At the HSE06 level, K3NaAu2As2 (Pm) shows a shortest As nearest-neighbour distance of 2.499 Å and a distance from As to its farthest first-shell neighbor of 2.503 Å.